Calculated properties

formula, space group, method, birefringence, refractive index
Ag2CdSiTe4, I-42m, "r2SCAN, of the electrons alone, at long wavelengths", 0.048, 3.059
tetragonal TaRbO3, -, "r2SCAN, of the electrons alone, at long wavelengths", 0.117, 2.189
cubic UNiBa2O6, Fm-3m, "HSE06, on the structure from r2SCAN+U, of the electrons alone, at long wavelengths", 0.000, 2.093